Simulation summary

Crystal; Symmetry; Method; Result
Ti10Sn6B; P-31m, #162; r²SCAN; "electric field gradient V_zz at Sn -13.4 ×10²¹ V/m²; EFG asymmetry parameter η at the Sn site 0.93; electric field gradient V_zz at B -0.27 ×10²¹ V/m²; EFG asymmetry parameter η at the B site 0.00; magnitude of e²qQ/h at the B site 0.269 MHz; highest ν_NQR(B) 0.135 MHz"
CaZrO3; Pbam, #55; r²SCAN; "electric field gradient V_zz at Zr -3.68 ×10²¹ V/m²; EFG asymmetry parameter η at the Zr site 0.35; magnitude of e²qQ/h at the Zr site 15.7 MHz; highest ν_NQR(Zr) 4.59 MHz"
MgTiIrIn; P4mm, #99; r²SCAN; "electric field gradient V_zz at Mg 0.62 ×10²¹ V/m²; EFG asymmetry parameter η at the Mg site 0.00; magnitude of e²qQ/h at the Mg site 2.99 MHz; highest ν_NQR(Mg) 0.896 MHz; electric field gradient V_zz at Ti 2.93 ×10²¹ V/m²; EFG asymmetry parameter η at the Ti site 0.00"
CuCo5Te8; F-43m; r²SCAN; electric field gradient V_zz at Cu 0.00 ×10²¹ V/m²
Ba2CeWO6; P-1; r²SCAN+U; "electric field gradient V_zz at Ba -3.67 ×10²¹ V/m²; EFG asymmetry parameter η at the Ba site 0.70; magnitude of e²qQ/h at the Ba site 20.9 MHz; highest ν_NQR(Ba) 11.3 MHz; electric field gradient V_zz at W 8.35 ×10²¹ V/m²; EFG asymmetry parameter η at the W site 0.23"
MgPdPt; Pnma, #62; r²SCAN; "electric field gradient V_zz at Mg 0.41 ×10²¹ V/m²; EFG asymmetry parameter η at the Mg site 0.79; magnitude of e²qQ/h at the Mg site 1.96 MHz; highest ν_NQR(Mg) 0.536 MHz; electric field gradient V_zz at Pd 3.54 ×10²¹ V/m²; EFG asymmetry parameter η at the Pd site 0.68"
CaScNi2Si4; Amm2, #38; r²SCAN; "electric field gradient V_zz at Ca 1.90 ×10²¹ V/m²; EFG asymmetry parameter η at the Ca site 0.27; magnitude of e²qQ/h at the Ca site 1.88 MHz; highest ν_NQR(Ca) 0.400 MHz; electric field gradient V_zz at Sc 2.10 ×10²¹ V/m²; EFG asymmetry parameter η at the Sc site 0.38"
Li2SrCdCl6; C2/c, #15; r²SCAN+rVV10; "electric field gradient V_zz at Li 0.058 ×10²¹ V/m²; EFG asymmetry parameter η at the Li site 0.73; magnitude of e²qQ/h at the Li site 0.056 MHz; highest ν_NQR(Li) 0.031 MHz; electric field gradient V_zz at Sr 3.43 ×10²¹ V/m²; EFG asymmetry parameter η at the Sr site 0.20"
Sc4ZrCo5; P4/mmm, #123; r²SCAN; "electric field gradient V_zz at Zr 0.81 ×10²¹ V/m²; EFG asymmetry parameter η at the Zr site 0.00; magnitude of e²qQ/h at the Zr site 3.45 MHz; highest ν_NQR(Zr) 1.04 MHz"
Zr2Ir2Zn; Immm, #71; r²SCAN; "electric field gradient V_zz at Zr -4.00 ×10²¹ V/m²; EFG asymmetry parameter η at the Zr site 0.01; magnitude of e²qQ/h at the Zr site 17.0 MHz; highest ν_NQR(Zr) 5.10 MHz; electric field gradient V_zz at Zn 11.4 ×10²¹ V/m²; EFG asymmetry parameter η at the Zn site 0.67"
Mg2MnWO6; P21/c, #14; r²SCAN+U; "electric field gradient V_zz at Mg -1.85 ×10²¹ V/m²; EFG asymmetry parameter η at the Mg site 0.33; magnitude of e²qQ/h at the Mg site 8.89 MHz; highest ν_NQR(Mg) 2.61 MHz; electric field gradient V_zz at Mn -7.21 ×10²¹ V/m²; EFG asymmetry parameter η at the Mn site 0.84"
BaNpMoO6; C2, #5; r²SCAN+U; "electric field gradient V_zz at Ba -8.43 ×10²¹ V/m²; EFG asymmetry parameter η at the Ba site 0.09; magnitude of e²qQ/h at the Ba site 48.1 MHz; highest ν_NQR(Ba) 24.1 MHz; electric field gradient V_zz at Mo -9.14 ×10²¹ V/m²; EFG asymmetry parameter η at the Mo site 0.03"